Computed values

BaMgSn3 (I4mm) by r2SCAN -> density of electronic states at εF 0.38 per eV per atom
UCr5P3 (P21/m) by r2SCAN -> density of electronic states at εF 0.46 per eV per atom
Ba3MgPt2O9 (P-3m1) by r2SCAN -> density of electronic states at εF 0.45 per eV per atom
HfTi4Cu (P4/mmm) by r2SCAN -> density of electronic states at εF 0.95 per eV per atom
La6CBi3 (P21/c) by r2SCAN+rVV10 -> density of electronic states at εF 0.58 per eV per atom
Mn3Fe3Si2 (R3m) by r2SCAN -> density of electronic states at εF 0.50 per eV per atom
CoRh4Zn2Sn (P4/mmm) by r2SCAN -> density of electronic states at εF 0.27 per eV per atom
Ta4Nb3Pt (P4/mmm) by r2SCAN -> density of electronic states at εF 0.62 per eV per atom